{"formula": "Cs3KAg2As2", "sg": "No. 6", "xc": "r2SCAN", "unit cell volume [Å³]": 283.2, "number of atoms in the cell": 8}
{"formula": "Y6Sb3Te2Se", "sg": "No. 12", "xc": "TM", "unit cell volume [Å³]": 669.9, "number of atoms in the cell": 24}
{"formula": "orthorhombic calcium dichloride", "sg": "No. 58", "xc": "PET-OMAD-S (machine-learned potential)", "unit cell volume [Å³]": 166.1, "number of formula units Z": 2}
{"formula": "potassium hexafluoroarsenate(V) (KAsF6)", "sg": "No. 148", "xc": "r2SCAN", "unit cell volume (hexagonal axes) [Å³]": 331.2, "number of atoms in the cell": 24}
{"formula": "Co4Ni5", "sg": "No. 139", "xc": "EAM (force field)", "unit cell volume (18 atoms) [Å³]": 198.3}
{"formula": "elemental iodine (I)", "sg": "No. 152", "xc": "PBE", "unit cell volume (9 atoms) [Å³]": 432.4}
{"formula": "TiMn2Si", "sg": "No. 225", "xc": "PBEsol", "unit cell volume (16 atoms) [Å³]": 186.4}
{"formula": "antiperovskite CdCNi3", "xc": "MACE-MPA-0 (machine-learned potential)", "unit cell volume [Å³]": 57.34, "number of formula units Z": 1}
{"formula": "Ti2TaSn", "sg": "Ama2", "xc": "PBEsol", "unit cell volume (Z = 4) [Å³]": 282.2}
{"formula": "Co3NiAl8", "sg": "No. 221", "xc": "EAM (force field)", "unit cell volume [Å³]": 178.5, "number of atoms in the cell": 12}
{"formula": "CoPtCu", "sg": "P4mm", "xc": "SevenNet-0 (machine-learned potential)", "unit cell volume (Z = 2) [Å³]": 77.43, "volume per atom [Å³]": 12.91}
{"formula": "bismuth tellurium iodide (BiTeI)", "sg": "No. 156", "xc": "r2SCAN+D4", "unit cell volume [Å³]": 116.9, "number of atoms in the cell": 3}